DFT results

olivine-type Ca₂SiSe₄; r2SCAN+rVV10; mean onsite force constant of the calcium atoms 79 N/m; mean onsite force constant of the silicon atoms 247 N/m; mean onsite force constant of the selenium atoms 116 N/m
rhombohedral Na₃Tl₃CaI₈ (space group R3̄m, #166); r2SCAN+rVV10; mean onsite force constant of the sodium atoms 23 N/m; mean onsite force constant of the thallium atoms 25 N/m; mean onsite force constant of the calcium atoms 62 N/m; mean onsite force constant of the iodine atoms 34 N/m